Computed values

At the r2SCAN+rVV10 level, ZrTaTe4 in C2/m shows a stiffness coefficient c46 of -11.0 GPa. At the r2SCAN level, La2Ag5Al5 in Pmmm (remark: metallic, and in good metals electrons carry most of the heat) shows a Pugh's ratio B/G of 1.78, a v_l of 4.93 km/s, a shear wave velocity of 2.79 km/s, a Debye velocity of 3.10 km/s, a Debye temperature θ_D of 340 K and a minimum lattice thermal conductivity of 0.79 W m-1 K-1. According to r2SCANh, Be4Ga2Ge3SiN10 in C2 has a theoretical band-gap energy of 3.4 eV. At the r2SCAN+U+rVV10 level, double perovskite Cs2AgCrBr6 shows a maximum spin moment within an atomic sphere of 2.99 μ_B. At the r2SCAN+U level, Mn3Ta2O8 in C2/c shows a heat of formation of -2.7 eV atom⁻¹. At the r2SCAN+rVV10 level, RbLiBr2 in Cmcm shows an absolute value of the nuclear quadrupole coupling constant of lithium of 0.034 MHz and a highest zero-field quadrupole resonance frequency of the Li nuclei of 0.018 MHz. According to r2SCAN with HSE06's shift, amorphous HfO2-Al2O3-ZrO2 (28.4 mol% ZrO2 and 23.5 mol% Al2O3, balance HfO2) (remark: a learned potential made the glass) has a theoretical band gap energy by the Tauc method of 5.538 eV and a n(633 nm) of 1.976. At the r2SCAN level, Sc4MgAg2Zn in R-3m shows a stiffness coefficient c11 of 133 GPa, a stiffness coefficient c12 of 56.2 GPa, a stiffness coefficient c13 of 39.7 GPa, a stiffness coefficient c33 of 146 GPa, a stiffness coefficient c44 of 27.0 GPa and a stiffness coefficient c14 of -11.7 GPa.